First-principles data

We ran r2SCAN on Ca4Bi2O9 in P-3c1 and found that its combined compliance S11 + S12 (0 K) is 4.38 1/TPa, its 0 K compliance matrix element S13 is -1.88 1/TPa and its 0 K compliance matrix element S33 is 8.23 1/TPa.
When WCo7 in P-6m2 is calculated with r2SCAN, the combined compliance S11 + S12 (0 K) is 2.13 1/TPa, the 0 K compliance matrix element S13 is -0.89 1/TPa and the 0 K compliance matrix element S33 is 3.85 1/TPa.